Formula	Symmetry	Method	Principal component of the electric field gradient at the barium site [×10²¹ V/m²]	(Vxx − Vyy)/Vzz at the Ba site	Absolute value of eQV_zz/h at the barium nucleus [MHz]	Ba NQR frequency ν_NQR (highest line) [MHz]	Principal component of the electric field gradient at the palladium site [×10²¹ V/m²]	(Vxx − Vyy)/Vzz at the Pd site
Ba2Pd2Sn	Fdd2	DFT (r2SCAN)	-11.2	0.50	63.7	33.2	-12.8	0.62